Simulation summary

Crystal	Symmetry	Method	Remark	Result
melt-quenched amorphous Si–Y–O (22.4 at.% Si, 13.1 at.% Y and 64.5 at.% O)	-	HSE06	a learned potential made the glass	theoretical band gap E_g including band-tail states 5.879 eV
C29H29NO8S2	P1	r2SCAN+rVV10	-	theoretical E_g (direct) 4.02 eV